ε-NTi2; PET-OMAD-S (machine-learned potential); cell volume V (6 atoms) 72.11 Å³
AlNV3 [No. 63]; HISS; cell volume V 229.1 Å³; number of atoms in the cell 20
O3Y2 [No. 167]; DFT (PBEsol); cell volume V (hexagonal axes) 428.2 Å³; number of formula units Z 6
MgO2Zn [No. 8]; MACE-MPA-0 (machine-learned potential); cell volume V 294.9 Å³; number of atoms in the cell 24; volume per atom 12.29 Å³
La4O8Pd3 [No. 139]; DFT (PBEsol); cell volume V 428.3 Å³; number of formula units Z 2
AlCuN4Si2 [No. 7]; DFT (r2SCAN); cell volume V (16 atoms) 158.2 Å³; volume per atom 9.890 Å³
S2Ti [No. 164]; PBE+D3(BJ); cell volume V (Z = 1) 53.78 Å³
Pb3Sn3Te5Se [C2/m]; MACE-MPA-0 (machine-learned potential); cell volume V 1594 Å³; number of atoms in the cell 48
Cd2Ge2S3Te [No. 47]; SevenNet-l3i5 (machine-learned potential); cell volume V 179.1 Å³; number of atoms in the cell 8
KMgP [No. 129]; DFT (PBEsol); cell volume V (6 atoms) 146.1 Å³
GaSi [No. 166]; DFT (r2SCAN); cell volume V (hexagonal axes, 12 atoms) 259.4 Å³
C3NZr4 [No. 221]; DFT (PBEsol); cell volume V (8 atoms) 99.90 Å³
AsIn6P5 [No. 156]; GFN1-xTB (tight binding); cell volume V (12 atoms) 322.5 Å³
ClP6Tl [No. 8]; r2SCAN+rVV10; cell volume V (32 atoms) 747.2 Å³
C2V5Zn [No. 71]; PET-OMat-S (machine-learned potential); cell volume V 183.6 Å³; number of formula units Z 2
BaCrO4 [I41/a]; DFT (r2SCAN); cell volume V 377.4 Å³; number of atoms in the cell 24
Hg2MgSeTe2 [No. 8]; PET-MAD-S 1.6 (machine-learned potential); cell volume V 393.4 Å³; number of formula units Z 2
Br2IRb [No. 194]; r2SCAN+rVV10; cell volume V (Z = 2) 418.2 Å³; volume per atom 52.27 Å³
Al4AsP3 [No. 215]; DFT (PBEsol); cell volume V (8 atoms) 168.4 Å³
Sc3SnN2 [P63/mmc]; DFT (r2SCAN); cell volume V 180.0 Å³; number of atoms in the cell 12; volume per atom 15.00 Å³
fluorite-type Al2Cu; DFT (PBEsol); cell volume V (12 atoms) 188.2 Å³
Rh2Ga2Ge [P-3m1]; r2SCAN+rVV10; cell volume V (5 atoms) 76.75 Å³
KSScTe [No. 12]; DFT (PBEsol); cell volume V 438.1 Å³; number of atoms in the cell 16
BN3Zr4 [No. 221]; DFT-LDA; cell volume V (8 atoms) 96.00 Å³